compound, symmetry, theory, result
Sn3S4, C2/m, r2SCAN+rVV10, average net Bader charge per Sn atom 1.25 e; average net Bader charge per S atom -0.94 e
CuO10Te2V2, "P-1, #2", r2SCAN+U, average net Bader charge per Cu atom 1.34 e; average net Bader charge per V atom 2.34 e; average net Bader charge per Te atom 2.48 e; average net Bader charge per O atom -1.10 e
CoNiO7P2, "C2, #5", r2SCAN+U, average net Bader charge per Ni atom 1.45 e; average net Bader charge per Co atom 1.50 e; average net Bader charge per P atom 3.91 e; average net Bader charge per O atom -1.54 e
FeNi15Zn4, "P4/mmm, #123", DFT-r2SCAN, average net Bader charge per Fe atom 0.53 e; average net Bader charge per Ni atom -0.12 e; average net Bader charge per Zn atom 0.32 e
ordered Pd3Ga0.5Al0.5, "P4/mmm, #123", DFT-r2SCAN, average net Bader charge per Pd atom -0.41 e; average net Bader charge per Ga atom 0.68 e; average net Bader charge per Al atom 1.79 e
Cr2O6Si, "Pnnm, #58", r2SCAN+U, average net Bader charge per Cr atom 2.07 e; average net Bader charge per Si atom 3.33 e; average net Bader charge per O atom -1.25 e
BiIrNiO6, "P42nm, #102", r2SCAN+U, average net Bader charge per Bi atom 2.50 e; average net Bader charge per Ni atom 1.42 e; average net Bader charge per Ir atom 2.16 e; average net Bader charge per O atom -1.01 e
V3Co2Ga2, R-3m, DFT-r2SCAN, average net Bader charge per V atom 0.66 e; average net Bader charge per Co atom -0.70 e; average net Bader charge per Ga atom -0.29 e
MnRh4Zn2Zr, "P4/mmm, #123", DFT-r2SCAN, average net Bader charge per Zr atom 1.71 e; average net Bader charge per Mn atom 0.86 e; average net Bader charge per Rh atom -0.80 e; average net Bader charge per Zn atom 0.31 e
Sc3Pt4Al, P4/mmm, DFT-r2SCAN, average net Bader charge per Sc atom 1.68 e; average net Bader charge per Pt atom -1.76 e; average net Bader charge per Al atom 2.00 e
Ge2RhTi6, "P-62m, #189", DFT-r2SCAN, average net Bader charge per Ti atom 1.04 e; average net Bader charge per Rh atom -2.46 e; average net Bader charge per Ge atom -1.89 e
Rh4PdBe5, P4/mmm, DFT-r2SCAN, average net Bader charge per Rh atom -1.67 e; average net Bader charge per Pd atom -1.16 e; average net Bader charge per Be atom 1.57 e
orthorhombic SSn, "Pnma, #62", r2SCAN+rVV10, average net Bader charge per Sn atom 1.02 e; average net Bader charge per S atom -1.02 e
BrI3Tc, "P21/m, #11", r2SCAN+rVV10, average net Bader charge per Tc atom 1.05 e; average net Bader charge per I atom -0.20 e; average net Bader charge per Br atom -0.44 e
NaP2Ru2, "I4/mmm, #139", DFT-r2SCAN, average net Bader charge per Na atom 0.83 e; average net Bader charge per Ru atom -0.11 e; average net Bader charge per P atom -0.31 e
Li6STe2, "I4/mmm, #139", DFT-r2SCAN, average net Bader charge per Li atom 0.88 e; average net Bader charge per Te atom -1.75 e; average net Bader charge per S atom -1.79 e
CoGd6Te2, "P-62m, #189", r2SCAN+rVV10, average net Bader charge per Gd atom 0.90 e; average net Bader charge per Co atom -2.09 e; average net Bader charge per Te atom -1.66 e
Fr2RbGdF6, Fm-3m, DFT-r2SCAN, average net Bader charge per Fr atom 0.94 e; average net Bader charge per Rb atom 0.90 e; average net Bader charge per Gd atom 2.29 e; average net Bader charge per F atom -0.84 e
CsNa3O4Pb, "P-1, #2", DFT-r2SCAN, average net Bader charge per Cs atom 0.81 e; average net Bader charge per Na atom 0.86 e; average net Bader charge per Pb atom 1.80 e; average net Bader charge per O atom -1.30 e
BaO8V2Zn2, "R-3, #148", DFT-r2SCAN, average net Bader charge per Ba atom 1.68 e; average net Bader charge per Zn atom 1.42 e; average net Bader charge per V atom 2.23 e; average net Bader charge per O atom -1.12 e
C3H14FInN2O6P2, P-1, r2SCAN+rVV10, average net Bader charge per N atom -1.17 e; average net Bader charge per H atom 0.16 e; average net Bader charge per In atom 2.14 e; average net Bader charge per C atom 0.19 e; average net Bader charge per P atom 3.67 e; average net Bader charge per O atom -1.53 e
GeNbNi, "I4/mmm, #139", DFT-r2SCAN, average net Bader charge per Nb atom 1.05 e; average net Bader charge per Ni atom -0.27 e; average net Bader charge per Ge atom -0.78 e
InScSn, "Cmcm, #63", DFT-r2SCAN, average net Bader charge per Sc atom 1.41 e; average net Bader charge per In atom -0.31 e; average net Bader charge per Sn atom -1.10 e
orthorhombic CaO3Ti, "Pnma, #62", DFT-r2SCAN, average net Bader charge per Ca atom 1.60 e; average net Bader charge per Ti atom 2.34 e; average net Bader charge per O atom -1.31 e